DFT results

Li6Ho(BO3)3 (space group P21/c), beryllium at the boron position, Wyck. 4e, frac. coords [0.41, 0.64, 0.34]
functional: r2SCAN with HSE06 band edges
N_unpaired (q = +1): 0.00
N_unpaired (q = 0): 1
N_unpaired (q = -1): 0.00

CdZn3S4 (space group P-43m)
functional: DFT (r2SCAN)
dω_max/dP: 5.3 cm-1/GPa
Grueneisen coefficient of the highest-lying vibrational mode: 1.19
lowest mode gamma of vibrations at 50 cm-1 or higher: -1.1
K0: 73 GPa